First-principles data

crystal  space group  theory  remark  result
Li2AgBi  Pnma, orthorhombic  r²SCAN+D4  -  energy above competing phases 24 meV/atom; states at Fermi level 0.03 per eV per atom
Sr2AuSb  Fm-3m, cubic  r²SCAN  with spin-orbit coupling  energy above competing phases 33 meV/atom